Calculated properties

Li3GaH6 (C2/m) / MS2 / CBM effective mass 0.48 m0
tetragonal LaPd2Bi2 (P4/nmm) / r2SCAN+rVV10 / electric field gradient (EFG) V_zz at lanthanum nuclei 0.89 ×10²¹ V/m² / asymmetry parameter η of the La EFG tensor 0.00 / magnitude of e²qQ/h at the La site 4.41 MHz / position of the highest-frequency peak in the lanthanum NQR spectrum 0.945 MHz
CdTe (Pnma) / r2SCAN + spin-orbit coupling / r²SCAN energy gap with spin-orbit interaction 0.66 eV [lab value: CdTe (cubic, F-43m): band gap = 1.45 eV]
triclinic C15H18N2 (P-1) / r2SCAN+rVV10 shifted to the HSE06 gap / photon energy at which the direct absorption coefficient reaches 1 μm⁻¹ 4.02 eV / calculated absorption threshold measured from the band-gap energy 0.06 eV / photon energy at which the direct absorption coefficient reaches 10 μm⁻¹ 4.17 eV / direct absorption coefficient at 589 nm 0.00 per μm / ideal solar cell efficiency η (thickness L = 0.5 μm, direct absorption) 0.0 %
monoclinic K2Na3TlCl6 (C2/m) / HSE06 / calculated minimum direct band gap 5.02 eV / calculated E_g (with SOC) 4.38 eV / calculated smallest direct gap including spin–orbit coupling (SOC) 4.76 eV
trigonal NaScPuCl6 (P-31c) / r2SCAN+rVV10 shifted to the HSE06 gap / calculated absorption threshold measured from the band-gap energy 0.06 eV / photon energy at which the direct absorption coefficient reaches 10 μm⁻¹ 1.08 eV / direct absorption coefficient at 589 nm 2.8 per μm / ideal solar cell efficiency η (thickness L = 0.5 μm, direct absorption) 26.9 %
pyrochlore Y2Ru2O7, double counting: following, bands: r2scan, kelvin: 600 / r2SCAN+DMFT at 600 K with no U on the anions, paramagnetic / paramagnetic DMFT band gap 0.0 eV
monoclinic Li2HgSiS3Te (Cm) / MACE-MPA-0 (machine-learned potential) / polycrystalline shear modulus in the Voigt-Reuss-Hill approximation 14.89 GPa / Hill Young's modulus E_H 38.43 GPa / Poisson's ratio ν_H in the Hill approximation 0.291 / longitudinal sound velocity v_l (polycrystalline) 3.502 km/s / polycrystalline transverse sound velocity 1.903 km/s / Debye temperature from elastic wave velocities 220.5 K
triclinic Ag2Mo2O7 (P-1), neutral missing Ag atom, Wyckoff 2i, x = 0.21, y = 0.21, z = 0.23, silver-rich growth / r2SCAN / unrelaxed E_form 1.45 eV
orthorhombic BaCa2PdO5 (Immm) / r2SCAN + spin-orbit coupling (remark: The undoped crystal's own electrons and holes change the coefficient by 10 μV/K or more up to 10²⁰ per cm³ at 300 K, up to 10²¹ at 600 K and up to 10²¹ at 900 K, and the second set's often at heavier doping and lower temperature too. Those values, of which some even have their sign reversed, hang on the overlap, and on giving electrons and holes the same relaxation time. r2SCAN can close a real gap. HSE06 gives these bands a gap of 1.29 eV) / conductivity-to-relaxation-time ratio (undoped, a direction, 300 K) 13 ×10¹⁸ per Ω m s / conductivity-to-relaxation-time ratio (undoped, a direction, 600 K) 38 ×10¹⁸ per Ω m s / conductivity-to-relaxation-time ratio (undoped, a direction, 900 K) 72 ×10¹⁸ per Ω m s / σ_b/τ (undoped, 300 K) 1.3 ×10¹⁸ per Ω m s / σ_b/τ (undoped, 600 K) 2.4 ×10¹⁸ per Ω m s / σ_b/τ (undoped, 900 K) 3.1 ×10¹⁸ per Ω m s
TlS3Cl (R3m) / HSE06 / calculated bandgap energy 2.8 eV
orthorhombic Sc3IrB7 (Cmcm) / r2SCAN / real part of the dielectric constant at a wavelength of 633 nm 8.1 / imaginary permittivity ε″ at 633 nm 14
tetragonal RbBa2O(PO4) (I4/mcm) / r2SCAN / net magnetization 0.0 Bohr magnetons per atom
La6RhAu3 (P21/c) / r2SCAN / electric field gradient (EFG) V_zz at rhodium nuclei 6.87 ×10²¹ V/m² / asymmetry parameter η of the Rh EFG tensor 0.38
tetragonal FeSb2O6 (P4_2/mnm) / r2SCAN+U / single-axis rms displacement u_rms (Fe, 298 K) 0.064 Å / single-axis rms displacement u_rms (Sb, 298 K) 0.050 Å / single-axis rms displacement u_rms (O, 298 K) 0.073 Å
tetragonal Zr2TiO6 (P4_2/mnm) / r2SCAN / hole Fröhlich mass 2.0 m0 / m_e* (Fröhlich model) 3.5 m0
K3Nb3O6(BO3)2 (P31m) / r2SCAN / ratio of bulk to shear moduli (K/G) 2.55 / longitudinal elastic wave velocity (v_l) 7.07 km/s / v_t 3.59 km/s / Debye sound velocity v_D 4.02 km/s / Debye characteristic temperature 506 K / minimum lattice thermal conductivity κ_min 1.4 W/m·K
monoclinic GdHfF7 (P2_1) / r2SCAN / VB1–VB2 splitting in the spin channel of the VBM 0.03 eV
cubic Y3InC (Pm-3m) / r2SCAN, from the Fermi surface / direction-averaged plasma frequency 0.72 eV
tetragonal Rh4Zn3Ga (P4/mmm) / r2SCAN / number of 4d electrons per rhodium atom in filled states 8.6 / occupied Rh 4d band center relative to the Fermi level -2.12 eV / number of 3d electrons per zinc atom in filled states 10 / occupied Zn 3d band center relative to the Fermi level -6.82 eV / number of 4s electrons per gallium atom in filled states 1.2 / occupied Ga 4s band center relative to the Fermi level -7.20 eV
CH5B9Br5Cs (P4/nmm) / r2SCAN+rVV10 / electron effective mass in the ab plane 0.60 m0 / conduction-band effective mass along c 14 m0
scheelite-type CaMoO4 (I41/a), +1% uniaxial strain along [001] / HSE06+BSE / lowest direct exciton binding energy 1.390 eV / lowest bright exciton energy 3.836 eV / RI at 589 nm (incl. excitons) 2.102 [lab value: unstrained CaMoO4 (powellite, I41/a): refractive index = 1.97 (at 589 nm, single listed index)]
cubic Ti3Mn(100) surface (Fm-3m) / r2SCAN / γ_surf 1.9 J/m²
trigonal Ta3MoN2 (P-3m1), P-3m1 ordering, 12% unlike pairs / PBEsol / electronic density of states near the Fermi level (within about 0.4 eV) 0.518 states/eV per atom / total energy with respect to the P3m1-ordered phase 2.734 meV atom⁻¹